First-principles data

| crystal | space group | system | method | remark | result |
|---|---|---|---|---|---|
| MnSn | P6/mmm | - | r2SCAN+rVV10 | - | electronic density of states near the Fermi level (within about 0.2 eV) 0.521 states/eV per atom; spin polarisation near the Fermi level -9.99 %; maximum site-projected spin moment 2.784 μB |
| lutetium indium nitride (Lu3InN) | Pm-3m, #221 | at the lattice parameters of Sc3InN | WC | - | electronic density of states near the Fermi level (within about 0.2 eV) 0.297 states/eV per atom |
| cobalt silicide (CoSi) | Immm, #71 | +2.25% shear deformation between [010] and [001] | r2SCAN+rVV10 | - | electronic density of states near the Fermi level (within about 0.2 eV) 0.519 states/eV per atom; avg. Fermi velocity vF 3.054 10⁵ m/s; strain energy 2.635 meV atom⁻¹; shear stress σs 3.293 GPa |
| Mo-Rh-Pt compound MoRh3Pt4 | I4/mmm, #139 | - | vdW-DF | - | electronic density of states near the Fermi level (within about 0.2 eV) 1.291 states/eV per atom |
| CrCoPd6 | P4/mmm | - | r2SCAN | not the ground state | electronic density of states near the Fermi level (within about 0.2 eV) 1.326 states/eV per atom; spin polarisation near the Fermi level 2.86 %; maximum site-projected spin moment 3.361 μB |
| La3As2Sb | P-3m1 | - | HSEsol | - | electronic density of states near the Fermi level (within about 0.2 eV) 0.077 states/eV per atom; GH 41.81 GPa; E_Hill 104.2 GPa; second-order elastic constant C11 119.4 GPa; second-order elastic constant C12 35.02 GPa; second-order elastic constant C13 49.78 GPa |
| GaAlAsN | P3m1, #156 | - | LDA | - | electronic density of states near the Fermi level (within about 0.2 eV) 0.145 states/eV per atom |
| gold silicide (AuSi2) | I4/mmm, #139 | - | r2SCAN | - | electronic density of states near the Fermi level (within about 0.2 eV) 0.457 states/eV per atom; avg. Fermi velocity vF 9.932 10⁵ m/s; total-energy difference E − E_Pbca 477.3 meV atom⁻¹ |
| CuCdGe2As4 | I-4, #82 | - | LDA | - | electronic density of states near the Fermi level (within about 0.2 eV) 0.461 states/eV per atom |
| Rh-Ag compound Rh7Ag | Fm-3m, #225 | (001) in-plane biaxial strain of -1.2% | r2SCAN+rVV10 | - | electronic density of states near the Fermi level (within about 0.2 eV) 1.417 states/eV per atom; strain energy 4.715 meV atom⁻¹; ⟨σ∥⟩ (tension positive) -4.564 GPa |
| K2RuCl6 | P-3m1 | - | LDA | - | electronic density of states near the Fermi level (within about 0.2 eV) 0.571 states/eV per atom; spin polarisation near the Fermi level -97.69 %; maximum site-projected spin moment 1.187 μB |
| AlB2-type MgB2 | P6/mmm, #191 | +3% shear deformation between [1-100] and [11-20] | HSE06 | - | electronic density of states near the Fermi level (within about 0.2 eV) 0.182 states/eV per atom; avg. Fermi velocity vF 9.631 10⁵ m/s; strain energy 3.868 meV atom⁻¹; shear stress σs 5.577 GPa |
| Fe-Pd-Ni compound FePd4Ni4 | C2/m, #12 | - | HSE06 | - | electronic density of states near the Fermi level (within about 0.2 eV) 0.330 states/eV per atom; spin polarisation near the Fermi level -51.75 %; maximum site-projected spin moment 3.678 μB |
| Mo-Zn compound MoZn6 | Fm-3m, #225 | - | HSE06 | - | electronic density of states near the Fermi level (within about 0.2 eV) 0.499 states/eV per atom |
| Si4C3Sn | R3m, #160 | (11-20)-oriented surface, thickness t = 6.6 Å | PBEsol | - | electronic density of states near the Fermi level (within about 0.2 eV) 0.199 states/eV per atom |
| LaNiGe2Sn | I4mm, #107 | at the lattice parameters of LaPtGe2Sn | LDA | - | electronic density of states near the Fermi level (within about 0.2 eV) 0.292 states/eV per atom |
| Ti3MoSi2 | P4/mmm | - | BLYP+SOC | - | electronic density of states near the Fermi level (within about 0.2 eV) 0.740 states/eV per atom |
| TaRuCoCu | Pmmm | - | PBEsol | - | electronic density of states near the Fermi level (within about 0.2 eV) 0.797 states/eV per atom; avg. Fermi velocity vF 2.498 10⁵ m/s; spin polarisation near the Fermi level -52.00 %; GH 110.9 GPa; E_Hill 290.0 GPa; maximum site-projected spin moment 0.525 μB |
| Zr8Cu | I4/mmm | (100) surface, 18.9 Å film | LDA | - | electronic density of states near the Fermi level (within about 0.2 eV) 1.321 states/eV per atom |
| strontium silver oxide (Sr5AgO6) | C2/m, #12 | (010)-oriented surface, thickness t = 15.8 Å | r2SCAN+D4 | - | electronic density of states near the Fermi level (within about 0.2 eV) 0.260 states/eV per atom |
| calcium aluminum fluoride (CaAlF6) | Fm-3m, #225 | +0.75% [111] uniaxial strain | TPSS | - | electronic density of states near the Fermi level (within about 0.2 eV) 1.419 states/eV per atom |
| Ti-Cu-Ni compound Ti4CuNi | P4/mmm, #123 | - | HSE06 | - | electronic density of states near the Fermi level (within about 0.2 eV) 0.487 states/eV per atom; GH 59.09 GPa; E_Hill 155.6 GPa; second-order elastic constant C11 234.8 GPa; second-order elastic constant C12 77.73 GPa; second-order elastic constant C13 120.4 GPa |
| tungsten sulfide (W2S3) | P2_1/m, #11 | - | PBEsol | - | electronic density of states near the Fermi level (within about 0.2 eV) 0.400 states/eV per atom |
| Pd-Ni-In-Bi compound PdNiInBi | P4mm, #99 | - | r2SCAN | - | electronic density of states near the Fermi level (within about 0.2 eV) 0.421 states/eV per atom; avg. Fermi velocity vF 5.737 10⁵ m/s |
| titanium rhodium nickel antimonide (Ti2RhNiSb2) | R3m, #160 | (11-20)-oriented surface, thickness t = 6.3 Å | HSE06 | - | electronic density of states near the Fermi level (within about 0.2 eV) 0.435 states/eV per atom |
| yttrium chromium silicide (YCr2Si2) | I4/mmm, #139 | (001) in-plane biaxial strain of +1% | PBEsol | - | electronic density of states near the Fermi level (within about 0.2 eV) 0.455 states/eV per atom; maximum site-projected spin moment 1.932 μB; strain energy 2.136 meV atom⁻¹; ⟨σ∥⟩ (tension positive) 2.193 GPa |
| Sc3Ir2Ga | P4/mmm | - | LAK | doubtful | electronic density of states near the Fermi level (within about 0.2 eV) 0.363 states/eV per atom |
| Y4AsSb2Se | P2/m, #10 | - | HSE06 | - | electronic density of states near the Fermi level (within about 0.2 eV) 0.221 states/eV per atom; GH 46.90 GPa; E_Hill 115.7 GPa; Voigt-Reuss-Hill Poisson ratio ν_VRH 0.233; longitudinal wave velocity of the polycrystalline aggregate 4.807 km/s; S-wave velocity of the polycrystalline material 2.836 km/s |
| LuScAsTe | R3m, #160 | - | LDA (VWN) | - | electronic density of states near the Fermi level (within about 0.2 eV) 0.510 states/eV per atom; avg. Fermi velocity vF 3.726 10⁵ m/s |
| Heusler MgNi2In | - | (110)-oriented surface, thickness t = 8.6 Å | r2SCAN+rVV10 | - | electronic density of states near the Fermi level (within about 0.2 eV) 0.485 states/eV per atom |
| Mg2WRh3 | P4/mmm | - | HSE06 | - | electronic density of states near the Fermi level (within about 0.2 eV) 0.514 states/eV per atom |
| Ni-Rh-Al compound Ni3Rh3Al2 | Pmmm, #47 | at the lattice parameters of Pt3Rh3Al2 | optB88-vdW | - | electronic density of states near the Fermi level (within about 0.2 eV) 1.256 states/eV per atom; spin polarisation near the Fermi level -7.12 %; maximum site-projected spin moment 0.290 μB |